We ran r2SCAN with spin–orbit coupling on holes in Y3Ga5TiO14 (space group P321) and found that its maximum S²σ/τ at 300 K is 9.1 ×10¹⁰ W/(m K² s), its maximum S²σ/τ at 600 K is 14 ×10¹⁰ W/(m K² s) and its maximum S²σ/τ at 900 K is 18 ×10¹⁰ W/(m K² s).
We ran r2SCAN+U on GaFeMgO<sub>4</sub> (space group Imma) (for T = 300 K) and found that its lattice component of thermal conductivity (κ<sub>l</sub>) is 21 W/(m·K), its lattice contribution to thermal conductivity in the isotopically pure limit is 21 W/(m·K), its lattice thermal conductivity at a grain size of 100 nm is 9.0 W/(m·K), its lattice thermal diffusivity (D<sub>lat</sub>) is 7.2 mm²/s, its constant-volume volumetric heat capacity ρc_v is 2.93 MJ/(m³ K) and its mode-heat-capacity-weighted average anharmonic linewidth as a percentage of frequency is 1.6.
We ran r2SCAN+rVV10 with HSE06 band edges on Si<sub>2</sub>CN<sub>4</sub> (100) (Aea2) on rubidium iodide (100) (Fm-3m) and found that its valence band lineup (film measured from the substrate) is -1.82 eV and its conduction band lineup (film measured from the substrate) is -0.654 eV.
We ran DFT (PBEsol) on arsenic substituting for tin in SnIr<sub>2</sub>SrSb (space group P4/nmm) (12.5% As doping) and found that its density of electronic states g(E) within roughly 0.4 eV on either side of the Fermi level is 0.565 states/eV per atom.
We ran r2SCAN+D3(BJ) on Hf<sub>4</sub>Se<sub>3</sub>S<sub>5</sub> (space group P3m1) and found that its formation energy is -1.76 eV atom⁻¹.
We ran r2SCAN+rVV10 on C<sub>7</sub>H<sub>7</sub>BN<sub>2</sub>O (space group P2<sub>1</sub>/c) and found that its a-axis hole mass m<sub>h</sub>,a is 1.5 m_0, its effective hole mass parallel to b is 3.1 m_0 and its effective mass of holes along c* is 42 m_0.
When Sc2Ag3 (space group I4/mmm) (at 2.5 GPa) is calculated with DFT (PBEsol) (remark: without LO-TO splitting), the highest Γ-point phonon frequency is 242 cm^-1.
We ran DFT (PBEsol) on RhFeSrP<sub>2</sub> (space group I-4m2) and found that its lowest zone-centre optic mode frequency (negative when imaginary) is 107.9 cm^-1.
We ran DFT (r2SCAN) on AgCaSr<sub>2</sub>Ba (space group P4/mmm) and found that its bulk modulus B is 17 GPa.
We ran DFT (r2SCAN) on gadolinium cuprate (Gd<sub>2</sub>CuO<sub>4</sub>) (space group Cmce) (for T = 600 K) and found that its phonon frequency below which 50% of the heat is carried for a grain size of 100 nm is 82 cm^-1 and its phonon frequency below which 90% of the heat is carried for a grain size of 100 nm is 438 cm^-1.
When SnHgCu<sub>2</sub>Te<sub>2</sub>S<sub>2</sub> (space group C2) is calculated with r2SCAN with spin–orbit coupling (remark: The undoped crystal's own electrons and holes change the coefficient by 10 μV/K or more up to 10¹⁹ per cm³ at 300 K, up to 10²⁰ at 600 K and up to 10²⁰ at 900 K, and the second set's often at heavier doping and lower temperature too. Those values, of which some even have their sign reversed, hang on the gap, and on giving electrons and holes the same relaxation time. r2SCAN usually makes a gap too narrow. HSE06 gives these bands a gap of 0.51 eV), the σ<sub>3</sub>/τ (undoped, 300 K) is 0.33 ×10¹⁸ per Ω m s, the σ<sub>3</sub>/τ (undoped, 600 K) is 1.5 ×10¹⁸ per Ω m s and the σ<sub>3</sub>/τ (undoped, 900 K) is 3.8 ×10¹⁸ per Ω m s.
We ran PET-OMat-S (machine-learned potential) on In<sub>2</sub>Sc<sub>3</sub>BiN<sub>6</sub> (space group P3m1) and found that its atomic volume is 12.9 Å3/atom.
When AuPd<sub>4</sub>Ca<sub>5</sub> (space group P4/mmm) is calculated with DFT (r2SCAN), the absorption cross section per unit volume of a small sphere in water from 400 to 700 nm is 39 μm²/μm³ and the absorption cross section per unit volume of a small sphere in water from 700 to 1350 nm is 3.3 μm²/μm³.
We ran PET-MAD-S 1.6 (machine-learned potential) on Pd<sub>3</sub>TaTi<sub>4</sub> (space group P4/mmm) and found that its G<sub>H</sub> is 37.61 GPa, its E<sub>Hill</sub> is 103.9 GPa, its elastic tensor component C<sub>11</sub> is 188.2 GPa, its elastic tensor component C<sub>12</sub> is 99.10 GPa, its elastic tensor component C<sub>13</sub> is 142.6 GPa and its elastic tensor component C<sub>33</sub> is 187.2 GPa.
We ran DFT (r2SCAN) on the (001) surface of LaB2C2 (space group P4/mbm) (remark: on (001), C next to La, H to C and La) and found that its dissociative adsorption barrier of gas-phase CH<sub>4</sub> (r2SCAN) is 1.07 eV, its ΔE‡_diss(CH<sub>4</sub>*, r²SCAN) is 1.19 eV and its transition-state energy E<sub>TS</sub> for dissociative adsorption of CH<sub>4</sub> (r²SCAN) is 1.07 eV.
When holes in Ba2MgAsP (space group Cmc21) is calculated with HSE06 with spin–orbit coupling, the maximum PF/τ at 300 K with a Seebeck coefficient of at least 100 μV/K in magnitude is 4.2 ×10¹⁰ W/(m K² s).
When Hf3FeRh2 (space group P4/mmm) (+2.4% biaxial strain in the (001) plane) is calculated with DFT (PBEsol), the net magnetic moment μ is 0.12 μB per atom.
When Tl3PuSb2Te6 (space group C2/m) is calculated with r2SCAN+rVV10, the principal EFG component V<sub>zz</sub> at the Sb site is -3.01 ×10²¹ V/m², the EFG asymmetry parameter η at the Sb site is 0.25, the unsigned quadrupole coupling constant (QCC) of Sb is 39.5 MHz and the highest ν<sub>NQR</sub>(Sb) is 11.7 MHz.
We ran DFT (r2SCAN) on BiZn<sub>2</sub>Sr<sub>6</sub> (space group Immm) and found that its Bader volume averaged over Sr sites is 30.6 Å^3, its Bader volume averaged over Zn sites is 47.4 Å^3 and its Bader volume averaged over Bi sites is 69.4 Å^3.
We ran DFT (r2SCAN) on Sr2LaSi6 (space group P6/mmm) and found that its bandwidth of hyperbolic dispersion is 0.00 eV and its avg. Im ε<sub>inter</sub> for λ from 800 to 2500 nm is 43.
When Pt<sub>12</sub>FeMn<sub>3</sub> (space group P4/mmm) is calculated with DFT (r2SCAN), the magnitude of the Mn spin magnetic moment with spin-orbit coupling is 4.05 Bohr magnetons, the magnitude of the Fe spin magnetic moment with spin-orbit coupling is 3.56 Bohr magnetons and the net μ<sub>spin</sub> (SOC) is 18.06 μB per formula unit.
When C<sub>20</sub>H<sub>13</sub>ClS (space group P-1) is calculated with r2SCAN+rVV10, the ∂E<sub>g</sub>/∂p is -104 meV/GPa, the calculated derivative of the band gap with respect to ln V is 1.12 eV, the calculated V(∂E<sub>g</sub>^dir/∂V) is 1.24 eV and the modulus of hydrostatic compression is 10.9 GPa.
We ran DFT (r2SCAN) on BiAgBa<sub>3</sub>O<sub>6</sub> (space group R-3c) (for T = 300 K) and found that its κ<sub>L</sub> along a in a single 100 nm grain is 1.1 W/(m·K), its κ<sub>L</sub> along b in a single 100 nm grain is 1.1 W/(m·K) and its lattice thermal conductivity κ<sub>L</sub> of an individual 100 nm crystallite along the c axis is 1.6 W/(m·K).
We ran r2SCAN+rVV10 on BiErI<sub>6</sub> (space group C2) and found that its electron m* at 3° relative to [101] is 0.58 m_0, its electron effective mass along the b axis is 3.0 m_0 and its electron m* at 3° relative to [10−1] is 3.2 m_0.
When NiCu8 (space group I4/mmm) is calculated with PET-OMat-S (machine-learned potential), the elastic tensor component C<sub>44</sub> is 83.47 GPa, the Poisson's ratio (Hill) is 0.339, the polycrystalline P-wave velocity is 4.984 km/s, the transverse elastic wave velocity in the polycrystal is 2.460 km/s and the Debye temperature from elastic constants is 362.8 K.
When CB electrons in cadmium metavanadate (CdV<sub>2</sub>O<sub>6</sub>) (space group C2/m) is calculated with r2SCAN with spin–orbit coupling, the 900 K Seebeck coefficient when doped to 1e+18 carriers per cubic centimeter is -848 μV/K, the 900 K Seebeck coefficient when doped to 1e+19 carriers per cubic centimeter is -649 μV/K, the 900 K Seebeck coefficient when doped to 1e+20 carriers per cubic centimeter is -451 μV/K and the 900 K Seebeck coefficient when doped to 1e+21 carriers per cubic centimeter is -254 μV/K.
When TaCuNi (space group P63/mmc) is calculated with DFT (PBEsol), the atomic volume is 13.2 Å3/atom.
We ran r2SCAN with HSE06 band edges on scandium on the tungsten site in WScN<sub>3</sub> (space group R3c) (atomic chemical potentials pinned by the products of host decomposition) and found that its E<sub>form</sub> at the VBM (q = +3) is -0.47 eV, its E<sub>form</sub> at the VBM (q = +2) is 1.08 eV, its E<sub>form</sub> at the VBM (q = +1) is 2.83 eV and its E<sub>form</sub> at the VBM (q = -3) is 6.79 eV.
When Ti<sub>2</sub>ZrN<sub>4</sub> (space group Cmcm) is calculated with DFT (r2SCAN), the percent expansion of the a axis for 1% volume expansion is 0.27, the axial strain ε<sub>b</sub> (%) at a volume strain of 1% is 0.30 and the percentage lattice strain Δc/c at 1% volume dilatation is 0.43.
When AuRuTa<sub>2</sub> (space group I4/mmm) is calculated with DFT (r2SCAN), the unsigned quadrupole coupling constant (QCC) of Ru is 57.9 MHz and the highest ν<sub>NQR</sub>(Ru) is 17.4 MHz.
We ran DFT (r2SCAN) on Pa<sub>2</sub>GeSbH<sub>2</sub> (space group P-3m1) and found that its average net Bader charge per Pa atom is 1.75 e, its average net Bader charge per Ge atom is -1.32 e, its average net Bader charge per Sb atom is -1.05 e and its average net Bader charge per H atom is -0.57 e.
When LuAu3O6 (space group C2/m) (temperature: 900, bands: hse06, carriers: electrons, doping: 19) is calculated with phonons at Γ and the response to a field (r2SCAN), the DC dielectric constant specified in the AMSET settings is 14.2 and the effective phonon energy for polar optical scattering is 22 meV.